{"compound": "HgZnSTe", "space_group": "I2_12_12_1, orthorhombic", "method": "DFT (LDA)", "lowest ω_opt(Γ) (< 0 if imaginary) [cm^-1]": 36.89}
{"compound": "K4Na2PAs", "space_group": "P-6m2, hexagonal", "system": "on the lattice of K4Na2PSb", "method": "PET-OMat-S (machine-learned potential)", "lowest ω_opt(Γ) (< 0 if imaginary) [cm^-1]": 56.63}
{"compound": "Ag2SnSTe2", "space_group": "P3m1, trigonal", "method": "DFT-HSE06", "lowest ω_opt(Γ) (< 0 if imaginary) [cm^-1]": 16.75}
{"compound": "CuBOSe", "space_group": "Cc", "system": "at 6 GPa", "method": "DFT-PBEsol", "lowest ω_opt(Γ) (< 0 if imaginary) [cm^-1]": 48.80, "average electronic part of the relative permittivity": 8.696, "mean long-wavelength refractive index": 2.949}
{"compound": "PbSnSe2", "space_group": "P4/mmm, tetragonal", "method": "BEEF-vdW", "lowest ω_opt(Γ) (< 0 if imaginary) [cm^-1]": -64.92}
{"compound": "Cu4Mg2SiGeS8", "space_group": "Pm", "method": "DFT-HSE06", "lowest ω_opt(Γ) (< 0 if imaginary) [cm^-1]": 59.63}
{"compound": "Ca4Pt2FeNiN2", "space_group": "I4/mmm", "system": "+0.8% biaxial strain in the (001) plane", "method": "DFT-PBEsol", "lowest ω_opt(Γ) (< 0 if imaginary) [cm^-1]": 30.12}
{"compound": "B2 CoSi", "system": "-1.5% biaxial strain in the (001) plane", "method": "DFT-HSE06", "lowest ω_opt(Γ) (< 0 if imaginary) [cm^-1]": 285.4}
{"compound": "Ge3Si2", "space_group": "R-3m, rhombohedral", "system": "+1.5% biaxial strain in the (0001) plane", "method": "PET-OMAD-S (machine-learned potential)", "lowest ω_opt(Γ) (< 0 if imaginary) [cm^-1]": 50.22}
{"compound": "MgIn2SeS3", "space_group": "P1, triclinic", "system": "+3.6% uniaxial strain along [100]", "method": "r2SCAN+D4", "lowest ω_opt(Γ) (< 0 if imaginary) [cm^-1]": 77.88, "average electronic part of the relative permittivity": 5.107, "mean long-wavelength refractive index": 2.260}
{"compound": "w-BN", "space_group": "P63mc", "system": "+3.38% shear strain between [1-100] and [11-20]", "method": "MACE-MPA-0+D3(BJ) (machine-learned potential)", "lowest ω_opt(Γ) (< 0 if imaginary) [cm^-1]": 482.3}
{"compound": "Sn2GeSi9", "space_group": "P3m1, trigonal", "method": "PET-MAD-S 1.6 (machine-learned potential)", "lowest ω_opt(Γ) (< 0 if imaginary) [cm^-1]": 39.80}
{"compound": "CsRb2PF6", "space_group": "R3, rhombohedral", "method": "DFT-r2SCAN", "lowest ω_opt(Γ) (< 0 if imaginary) [cm^-1]": 52.17}
{"compound": "LiTlS", "space_group": "P3m1, trigonal", "method": "DFT-r2SCAN", "lowest ω_opt(Γ) (< 0 if imaginary) [cm^-1]": 101.0, "average electronic part of the relative permittivity": 5.910, "mean long-wavelength refractive index": 2.431, "optical anisotropy Δn (ne − no)": -0.035}
{"compound": "IrCuZn4Si2", "space_group": "P-6m2, hexagonal", "method": "PET-OMAD-S (machine-learned potential)", "lowest ω_opt(Γ) (< 0 if imaginary) [cm^-1]": 64.99}
{"compound": "VMoSi3Ge", "space_group": "Cm, monoclinic", "system": "+4.5% biaxial strain in the (100) plane", "method": "DFT-HSE06", "lowest ω_opt(Γ) (< 0 if imaginary) [cm^-1]": 155.8}
{"compound": "HZnOF", "space_group": "Pnma", "method": "DFT-r2SCAN", "lowest ω_opt(Γ) (< 0 if imaginary) [cm^-1]": 71.21}
{"compound": "W2SnP", "space_group": "P4mm", "method": "DFT-r2SCAN", "lowest ω_opt(Γ) (< 0 if imaginary) [cm^-1]": 111.6}
{"compound": "Ge2Si2C", "space_group": "R3m, rhombohedral", "system": "+2.4% biaxial strain in the (0001) plane", "method": "DFT-r2SCAN", "lowest ω_opt(Γ) (< 0 if imaginary) [cm^-1]": 56.70}
{"compound": "Cs2K2ZnAs2", "space_group": "R-3m", "method": "DFT-HSE06", "lowest ω_opt(Γ) (< 0 if imaginary) [cm^-1]": 32.75}
{"compound": "Na3AsS4", "space_group": "I-43m, cubic", "method": "DFT-PBEsol", "lowest ω_opt(Γ) (< 0 if imaginary) [cm^-1]": 71.30}
{"compound": "Fe5GaSi2", "space_group": "I4/mmm", "method": "DFT (LDA)", "lowest ω_opt(Γ) (< 0 if imaginary) [cm^-1]": 158.0}
{"compound": "Y2ScInN4", "space_group": "Cmmm, orthorhombic", "system": "at 2 GPa", "method": "DFT-PBEsol", "lowest ω_opt(Γ) (< 0 if imaginary) [cm^-1]": 91.67}
{"compound": "Al2NP", "space_group": "Pmn2_1, orthorhombic", "system": "+2% biaxial strain in the (001) plane", "method": "DFT-PBEsol", "lowest ω_opt(Γ) (< 0 if imaginary) [cm^-1]": 82.82, "κl,avg (300 K) [W/mK]": 23.70, "lattice thermal conductivity (κxx + κyy + κzz)/3 at 300 K with one isotope per element [W/mK]": 23.70}